Calculated properties

With r2SCAN+rVV10, we obtain for the barium samarium indium selenide Ba2SmInSe5 [Cmc21, No. 36] a stiffness matrix element C44 of 19.6 GPa, a stiffness matrix element C55 of 34.1 GPa and a stiffness matrix element C66 of 25.4 GPa.

With DFT-r2SCAN, we obtain for wurtz-stannite copper cadmium tin sulfide (at 300 K) an ω at 50% κ_ph accumulation (100 nm grains) of 43 cm-1 and an ω at 90% κ_ph accumulation (100 nm grains) of 95 cm-1.

With DFT-r2SCAN, we obtain for Ba3CaAu intermetallic [Pm-3m, No. 221] a CIE 1976 lightness of 85, a CIE a* of -1, a CIE b* of 14 and a CIELAB chroma C* of 14.

Calculations on Sn7C3 [Cm] with PET-OMAD-S (machine-learned potential) yield a lowest optical phonon frequency at Γ (imaginary shown as negative) of 35.02 cm-1.

With PBEsol+DMFT at 600 K with a fixed double counting, we obtain for Cr5CoGa2 intermetallic [P4/mmm, No. 123] (double counting: fixed, bands: pbesol, kelvin: 600) a DMFT magnetic-ion character of the band-edge states (lesser of the two edge values, 0 if there is no gap or a broad band defines it) of 0.00 %.

With r2SCAN with hybrid band edges, we obtain for amorphous Si0.6Hf0.4O2 on InGaAs2 (remark: a learned potential made the glass; this method failed its lab check) a conduction-edge offset (Si0.6Hf0.4O2 relative to InGaAs2) of 3.613 eV and a valence-edge offset (barrier for holes) of 3.847 eV.

With r2SCAN+rVV10, we obtain for GeTe3 [P21/m, No. 11] a formation energy of 0.07 eV atom⁻¹.

With DFT-r2SCAN, we obtain for Mg3Ni4Al intermetallic [P4/mmm, No. 123] (remark: metallic, and in good metals electrons carry most of the heat) a Pugh's ductility index (B/G) of 1.91, a longitudinal elastic wave velocity (v_l) of 5.97 km s⁻¹, a shear sound velocity of 3.31 km s⁻¹, a v_m of 3.69 km s⁻¹, a θ_D of 465 K and a minimum phonon thermal conductivity of 1.3 W/(m·K).

Calculations on Mn2P5O16 [P2/c, No. 13] with r2SCAN+U yield an onset of opposite-spin states below the top of the valence band of 1.61 eV and a conduction band edge splitting ΔE_c between spin channels of 2.43 eV.

With r2SCAN+rVV10, we obtain for the rubidium silver uranium sulfide RbAg2U2S6 [P-1, No. 2] a modulus of the U atomic spin moment with SO coupling of 1.46 μB.

Calculations on HgFeRh4Al2 [P4/mmm] with DFT-PBEsol yield a density of states within about 0.2 eV of the Fermi energy of 0.278 states/eV per atom, a spin polarisation near the Fermi level of -24.74 %, a modulus of rigidity (Hill average) of 79.76 GPa, an isotropic Young's modulus in the Voigt–Reuss–Hill (VRH) scheme of 212.0 GPa, an elastic modulus C11 of 319.9 GPa and an elastic modulus C12 of 125.2 GPa.

With DFT-HSE06, we obtain for an As atom occupying a Se lattice site (As_Se) in sodium dysprosium selenide NaDySe2 [R-3m, No. 166] (remark: further charges may be stable; 4f levels left out) an acceptor ionization energy (0/−) of 0.88 eV and a trap depth E_c − E_t (0/−) of 1.74 eV.